Simulation summary

compound & space group & theory & largest ωLO among the polar modes [1/cm] & lab value \\
\hline
Ag₃CuS₂ & I4₁/a, No. 88 & r2SCAN & 380 & - \\
FeScF6 & R-3 & r2SCAN+U and HSE06 & 678 & - \\
Ca₂MgSb₂ & Cmc2₁, No. 36 & r2SCAN and r2SCAN+rVV10 & 290 & - \\
PuO2 & Fm-3m & r2SCAN and HSE06 & 570 & zone-centre LO phonon 578 cm⁻¹ (1LO Raman band, Raman spectroscopy) \\
SrZnPF & P4/nmm, No. 129 & r2SCAN & 387 & - \\
orthorhombic SiP2 & Pbam & r2SCAN and r2SCAN+rVV10 & 540 & - \\
K₂NaGaAs₂ & Ibam, No. 72 & r2SCAN and r2SCAN+rVV10 & 233 & - \\
Mn2CrO4 & C2/c & r2SCAN+U and HSE06 & 715 & - \\
Bi₇O₅F₁₁ & C2, No. 5 & r2SCAN & 617 & - \\
W₂MoSe₂S₄ & P6̄m2, No. 187 & r2SCAN and r2SCAN+rVV10 & 433 & - \\
calcite-type InBO3 & R-3c & r2SCAN & 1389 & - \\
HfVO₄ & P2/c, No. 13 & r2SCAN+U and HSE06 & 850 & - \\
Sr₂ScMoO₆ & P2₁/c, No. 14 & r2SCAN+U and HSE06 & 770 & - \\
La₃CrWO₆S₃ & P6₃/m, No. 176 & r2SCAN and HSE06 & 642 & - \\
Co₂MnSe₄ & Fd3̄m, No. 227 & r2SCAN and HSE06 & 286 & - \\
thoreaulite (SnTa₂O₆) & - & r2SCAN & 922 & - \\
In3(PO4)2 & I-43d & r2SCAN & 1112 & - \\
KSi₂BO₆ & P2₁2₁2₁, No. 19 & r2SCAN & 1175 & - \\
Zn₃Mo₂O₉ & P2₁/m, No. 11 & r2SCAN & 1005 & - \\
ferropseudobrookite (iron dititanate) & - & r2SCAN+U and HSE06 & 860 & - \\
NiV3O8 & C2 & r2SCAN+U and HSE06 & 1014 & - \\
K₂CoSe₂ & Ibam, No. 72 & r2SCAN+rVV10 and HSE06 & 252 & - \\
BaGeTeO₆ & P312, No. 149 & r2SCAN & 734 & - \\
ν-dysprosium borate & P1̄, No. 2 & r2SCAN & 1486 & - \\